formula  space group  functional  daylight through a 10 nm film [%]  width of hyperbolic range [eV]  mean interband ε2 from 800 to 2500 nm
Sr2AuIn  P21/m, #11  r²SCAN  51  0.00  33
PdGaO2  R-3m, #166  r²SCAN  64  0.87  3.4
Y2ZrNbN4  P2/m  r²SCAN  64  0.00  22
La4IrPtAu2  P2/m  r²SCAN  50  0.00  27